calcium titanium oxide Ca₃Ti₅O₁₂ [C2/c, no. 15] / r2SCAN+U / average Bader volume of Ca 11.6 Å³ / average Bader volume of Ti 8.2 Å³ / average Bader volume of O 14.5 Å³
CuAu2ZnGa [P21/m] / r2SCAN / absorption cross section per unit volume of a small sphere in water from 400 to 700 nm 14 μm²/μm³ / absorption cross section per unit volume of a small sphere in water from 700 to 1350 nm 2.8 μm²/μm³
strontium calcium sulfide SrCaS₄ [P4/nbm, no. 125] / TASK / energy at which optical absorption first reaches 10 per micrometre 4.548 eV / reflectance at 589 nm 14.89 % / refractive index at a wavelength of 589 nm 2.257 / imaginary part of the refractive index at 589 nm 0.000 / refractive index at a wavelength of 193 nm 2.172 / imaginary part of the refractive index at 193 nm 1.631
Th4P3N2 [C2/m] / r2SCAN / PDOS(E_F) of thorium 6d orbitals per eV per atom of Th 0.42 / PDOS(E_F) of thorium 5f orbitals per eV per atom of Th 0.15 / PDOS(E_F) of phosphorus 3p orbitals per eV per atom of P 0.066 / PDOS(E_F) of nitrogen 2p orbitals per eV per atom of N 0.062
Sr2B5O9(OH)·H2O [P1] / r2SCAN / mean Bader charge on strontium atoms 1.69 e / mean Bader charge on hydrogen atoms 0.60 e / mean Bader charge on boron atoms 2.43 e / mean Bader charge on oxygen atoms -1.57 e
Sc-Au compound Sc₅Au₃ [P6₃/mcm, no. 193] / r2SCAN / average Bader volume of Sc 13.3 Å³ / average Bader volume of Au 32.8 Å³
Zr-Ag-Au compound ZrAg₂Au [I4/mmm, no. 139] / PBEsol / frequency of the lowest Γ-point optical mode (negative values denote imaginary frequencies) 105.3 cm-1
Co-Ni-Zn compound CoNi₉Zn₂ [P4/mmm, no. 123] / r2SCAN / PDOS(E_F) of cobalt 3d orbitals per eV per atom of Co 0.88 / PDOS(E_F) of nickel 3d orbitals per eV per atom of Ni 0.58 / PDOS(E_F) of zinc 3d orbitals per eV per atom of Zn 0.019
Cs2Fe(SO4)2·6H2O [P21/c] / r2SCAN+U / Pugh's ratio B/G 2.98 / longitudinal elastic wave velocity (v_l) 3.65 km s⁻¹ / shear wave velocity 1.76 km s⁻¹ / average acoustic velocity 1.98 km s⁻¹ / Debye temperature T_D 259 K / minimum lattice thermal conductivity 0.77 W/(m·K)
lanthanum copper iron oxide La₂CuFeO₆ [R3̄, no. 148], start: HSE06 / G₀W₀@HSE06 / bandgap from single-shot GW on top of HSE06 1.86 eV / minimum direct quasiparticle gap within a single spin channel (G_0W_0, HSE06 starting point) 2.27 eV / splitting between majority- and minority-spin conduction band edges in HSE06-based G0W0 1.69 eV / exchange splitting of the valence band maximum from G0W0 on top of HSE06 0.72 eV
In₈PAs₃Sb₄ [Pmm2, no. 25], point defect Si_In (site 8 of 8), 1 in 16 / r2SCAN (remark: doubtful) / ΔE_sub 1.40 eV
sodium nickel oxide Na₆NiO₄ [Cc, no. 9] / r2SCAN+U / mean Bader charge on sodium atoms 0.83 e / mean Bader charge on nickel atoms 1.07 e / mean Bader charge on oxygen atoms -1.52 e
potassium plutonium oxide K₄PuO₅ [P1̄, no. 2] / r2SCAN+U / volume per atom 17.7 Å³/atom
Ba-Mg-Pb compound BaMg₂Pb₂ [P4/nmm, no. 129] / r2SCAN + spin-orbit coupling (remark: The undoped crystal's own electrons and holes change the coefficient by 10 μV/K or more up to 10²¹ per cm³ at 300 K, up to 10²¹ at 600 K and up to 10²¹ at 900 K, and the second set's often at heavier doping and lower temperature too. Those values, of which some even have their sign reversed, hang on the overlap, and on giving electrons and holes the same relaxation time. r2SCAN can close a real gap. HSE06 gives these bands no gap) / number density of carriers of each sign without doping at room temperature 7.4e+20 cm^-3 / number density of carriers of each sign without doping at 600 K 7.6e+20 cm^-3 / number density of carriers of each sign without doping at 900 K 8e+20 cm^-3
bismuth cobalt oxide Bi₃CoO₇ [Ama2, no. 40] / r2SCAN+U / average on-site IFC (Bi) 242 N/m / average on-site IFC (Co) 360 N/m / average on-site IFC (O) 159 N/m
Na₃HPo [Pm3̄m, no. 221] / r2SCAN shifted to the HSE06 gap + spin-orbit coupling / long-wavelength refractive index 2.28 / electronic contribution to the dielectric constant 5.20 / refractive index at a wavelength of 589 nm 2.58 / optical absorption edge at 1 μm⁻¹ (direct transitions only) 2.32 eV / calculated absorption threshold measured from the band-gap energy 0.02 eV / optical absorption edge at 10 μm⁻¹ (direct transitions only) 2.92 eV
Sr-Au-In compound SrAu₂In₂ [I4/mmm, no. 139] / r2SCAN / electronic DOS at the Fermi energy 0.48 per eV per atom
BeGeN₂ [Pna2₁, no. 33] / r2SCAN / Ge 4s PDOS per atom integrated over occupied states 0.9 / Ge 4s-band center vs. VBM (occupied states) -9.11 eV / Ge 4p PDOS per atom integrated over occupied states 1.2 / Ge 4p-band center vs. VBM (occupied states) -4.06 eV / N 2p PDOS per atom integrated over occupied states 4.3 / N 2p-band center vs. VBM (occupied states) -3.11 eV
thallium calcium neptunium selenide Tl₃Ca₂NpSe₆ [C2/m, no. 12] / r2SCAN+rVV10 / largest magnetic moment from the spin density integrated over an atomic sphere 2.67 μB
Sr-Cu-In compound Sr₂Cu₂In [C2/c, no. 15] / r2SCAN / electronic DOS at the Fermi energy 0.67 per eV per atom
barium iron rhodium phosphide BaFeRhP₂ [I4̄m2, no. 119] / r2SCAN / net magnetic moment μ 0.00 Bohr magnetons per atom
TlCdAg₂Mg₂Sc₂ [P4̄m2, no. 115] / r2SCAN / mean Bader charge on scandium atoms 1.47 e / mean Bader charge on magnesium atoms 1.53 e / mean Bader charge on silver atoms -1.46 e / mean Bader charge on cadmium atoms -1.48 e / mean Bader charge on thallium atoms -1.61 e
Eu3BeO5 [Pnma] / r2SCAN / Be-site V_zz -0.23 ×10²¹ V/m² / EFG asymmetry (Be) 0.48 / absolute value of the nuclear quadrupole coupling constant of beryllium 0.291 MHz / highest nuclear quadrupole resonance frequency of beryllium 0.151 MHz
ZnVCe₂As₂O₂ [P4̄m2, no. 115] / r2SCAN / V-site V_zz 0.38 ×10²¹ V/m² / EFG asymmetry (V) 0.00 / absolute value of the nuclear quadrupole coupling constant of vanadium 0.484 MHz / highest nuclear quadrupole resonance frequency of vanadium 0.104 MHz / Zn-site V_zz 2.53 ×10²¹ V/m² / EFG asymmetry (Zn) 0.00
zinc hafnium nitride ZnHfN₂ [I4̄2d, no. 122] / PBE0 / calculated band-gap energy 3.96 eV
K₂FeSe₂O₆ [R3̄m, no. 166] / r2SCAN+U / ΔE_f -1.50 eV per atom
Ti₂SiC [P4/mmm, no. 123] / LDA (VWN) / density of states N(E) averaged over approximately E_F ± 0.4 eV 0.273 states/eV per atom
rubidium sodium europium bromide Rb₂NaEuBr₆ [Fm3̄m, no. 225] / r2SCAN+rVV10 shifted to the HSE06 gap / long-wavelength refractive index 1.82 / electronic contribution to the dielectric constant 3.31 / refractive index at a wavelength of 589 nm 1.66 / optical absorption edge at 1 μm⁻¹ (direct transitions only) 1.69 eV / calculated absorption threshold measured from the band-gap energy 0.10 eV / optical absorption edge at 10 μm⁻¹ (direct transitions only) 1.77 eV
La8Ag2Ga [C2/m] / r2SCAN / plasma energy 2.38 eV / root mean square (RMS) electron velocity on the Fermi surface 2.75 ×10⁵ m/s / product of resistivity and mean free path 25.5 ×10⁻¹⁶ Ω m² / smallest principal plasma frequency 2.25 eV / maximum plasma frequency 2.50 eV / figure of merit ρλ along the optimal transport axis 22.6 ×10⁻¹⁶ Ω m²
magnesium mercury sulfide Mg₂Hg₅S₇ [R3m, no. 160] / MACE-MPA-0 (machine-learned potential) / B_0 51 GPa
Ba-Cu-Al compound Ba₂CuAl [R3m, no. 160] / r2SCAN+rVV10 / net magnetic moment μ 0.14 Bohr magnetons per atom
SrAgZnGa2 [I-4m2] / r2SCAN+SOC / volume per atom 21.0 Å³/atom